According to r2SCAN meta-GGA, Ba1 Cu9 Ge4 [I4/mcm, No. 140] has a unit cell volume (56 atoms) of 821.5 Å³.
At the r2SCAN meta-GGA level, C1 Pb1 Si1 Sn1 [P3m1, No. 156] shows a volume of the conventional unit cell of 178.6 Å³ and a number of formula units Z of 2.
According to DFT (PBE), Ba4 Fe3 O12 Zr1 [Im3̄, No. 204] has a unit cell volume of 534.4 Å³ and a number of atoms in the cell of 40.
According to DFT (PBE), CsRbTe [P4/nmm] has a unit cell volume (Z = 2) of 312.8 Å³.
At the r2SCAN meta-GGA level, C4 Ti2 V3 [C2/m, No. 12] shows a unit cell volume of 184.7 Å³ and a number of atoms in the cell of 18.
According to HSE06 hybrid DFT, Bi1 Cl1 O3 Ti1 [Pnma, No. 62] has a unit-cell volume (24 atoms) of 387.8 Å³.
According to PET-OMAD-S (machine-learned potential), Au1 Pt5 V4 [P4/mmm, No. 123] has a conventional cell volume (Z = 1) of 141.9 Å³.
At the AM05 level, CdHg2S3 [Cmc21] shows a unit cell volume of 602.6 Å³ and a number of atoms in the cell of 24.
According to DFT (PBEsol), Ge2 Ni2 Pd1 Pt1 Si2 [Pm, No. 6] has a unit cell volume of 111.6 Å³ and a number of atoms in the cell of 8.
According to revTPSS, LaPd4Hg [F-43m] has a unit cell volume of 438.2 Å³ and a number of formula units Z of 4.
According to DFT (PBE), ordered Ga₀.₅Al₀.₅N [Pmn2₁, No. 31] has a cell volume V (8 atoms) of 89.52 Å³.
According to PET-OMat-S (machine-learned potential), Ga2 Se2 Te1 [P1, No. 1] has a volume of the conventional unit cell of 286.8 Å³, a number of atoms in the cell of 10 and a volume per atom of 28.68 Å³.